Computed values

Within HSE06+BSE, Rb2MgCdF6 in Fm-3m (+2% biaxial strain in the (001) plane, other dimensions held) is found to have a binding energy E_b of the lowest-energy direct exciton of 1.663 eV, a lowest bright exciton energy of 5.703 eV and a refractive index n at 589 nm with electron-hole interaction of 1.549.

Within r²SCAN+rVV10 with HSE06 band edges, the Ama2 Sr₂GeSe₄(100)/P4₂/nmc HfO₂(001) interface is found to have a VBO (Sr₂GeSe₄ relative to HfO₂) of 2.55 eV and a CBO (Sr₂GeSe₄ relative to HfO₂) of -1.13 eV.